| Crystal | Space group | Functional | Remark | Result |
|---|---|---|---|---|
| Li<sub>3</sub>CrO<sub>4</sub> | Pmn2<sub>1</sub>, no. 31 | r²SCAN+U | - | volume of the conventional unit cell 166.1 Å³; number of formula units Z 2 |
| In<sub>2</sub>AlNSb<sub>2</sub> | C2/m, no. 12 | PBE | - | volume of the conventional unit cell 605.2 Å³; number of atoms in the cell 24; volume per atom 25.21 Å³ |
| TiOs2Pb | Fm-3m | PBEsol | - | volume of the conventional unit cell 256.4 Å³; number of formula units Z 4 |
| FeNbTe<sub>5</sub> | Cmcm, no. 63 | r²SCAN+rVV10 | - | volume of the conventional unit cell (28 atoms) 762.4 Å³ |
| La2TaNb3Rh4 | C222 | SG4 | - | volume of the conventional unit cell 409.2 Å³; number of atoms in the cell 20; volume per atom 20.46 Å³ |
| ZnAlGaSe4 | I-4 | LDA | - | volume of the conventional unit cell 318.0 Å³; number of atoms in the cell 14 |
| K<sub>2</sub>NaLiTeSe | I2<sub>1</sub>2<sub>1</sub>2<sub>1</sub>, no. 24 | PBEsol | - | volume of the conventional unit cell 699.5 Å³; number of formula units Z 4 |
| LuScRuCu | P4/nmm, no. 129 | r2SCAN | - | volume of the conventional unit cell 142.5 Å³; number of atoms in the cell 8 |
| CaBaTi2O6 | P4/mmm | PBE | - | volume of the conventional unit cell 124.2 Å³; number of formula units Z 1 |
| KNaLi<sub>2</sub>S<sub>2</sub> | P4mm, no. 99 | PET-MAD-S 1.6 (machine-learned potential) | - | volume of the conventional unit cell 119.7 Å³; number of atoms in the cell 6; volume per atom 19.96 Å³ |
| Ti<sub>4</sub>AlC<sub>3</sub> | P6<sub>3</sub>/mmc, no. 194 | r2SCAN | - | volume of the conventional unit cell (16 atoms) 192.8 Å³ |
| HgCdP<sub>4</sub> | Pc, no. 7 | r²SCAN+rVV10 | - | volume of the conventional unit cell 552.2 Å³; number of formula units Z 4 |
| Ga<sub>4</sub>AsSb<sub>3</sub> | P-43m, no. 215 | PBE | - | volume of the conventional unit cell 227.2 Å³; number of formula units Z 1; volume per atom 28.41 Å³ |
| LaRu2Si2N | I4/mmm | HSE06 | - | volume of the conventional unit cell (Z = 2) 190.0 Å³ |
| TiMn<sub>2</sub>P<sub>2</sub> | I4/mmm, no. 139 | SevenNet-l3i5 (machine-learned potential) | doubtful: it relaxed to a cell whose proportions differ from the given one's by over 8% | volume of the conventional unit cell 128.3 Å³; number of atoms in the cell 10; volume per atom 12.83 Å³ |
| Pd<sub>2</sub>ZrSi<sub>2</sub> | I4/mmm, no. 139 | r²SCAN+rVV10 | - | volume of the conventional unit cell 157.2 Å³; number of formula units Z 2 |
| ZrAu<sub>4</sub>Zn<sub>3</sub> | R-3m, no. 166 | r2SCAN | - | volume of the conventional unit cell (hexagonal axes) 407.0 Å³; number of formula units Z 3; volume per atom 16.96 Å³ |
| BaAgNiP<sub>2</sub> | I-4m2, no. 119 | LDA | - | volume of the conventional unit cell 188.5 Å³; number of atoms in the cell 10; volume per atom 18.85 Å³ |
| NiIr<sub>2</sub>Cu<sub>5</sub> | Pmmm, no. 47 | r2SCAN | - | volume of the conventional unit cell 98.04 Å³; number of atoms in the cell 8; volume per atom 12.26 Å³ |
| ScZrV<sub>2</sub>Ge<sub>2</sub> | P4mm, no. 99 | r2SCAN | - | volume of the conventional unit cell (Z = 1) 102.7 Å³ |
| Au<sub>2</sub>CoSn | Fm-3m, no. 225 | optPBE-vdW | not the ground state | volume of the conventional unit cell (Z = 4) 291.7 Å³ |
| ScAgCr<sub>2</sub>O<sub>8</sub> | I-4m2, no. 119 | r2SCAN | - | volume of the conventional unit cell (24 atoms) 298.1 Å³; volume per atom 12.42 Å³ |
| Bi<sub>4</sub>Sb<sub>3</sub>AsSe<sub>6</sub>Te<sub>6</sub> | Pm, no. 6 | PET-OMat-S+D3(BJ) (machine-learned potential) | - | volume of the conventional unit cell 589.3 Å³; number of atoms in the cell 20 |
| Na5Cl3Br2 | C2/m | PBEsol | - | volume of the conventional unit cell (20 atoms) 474.5 Å³ |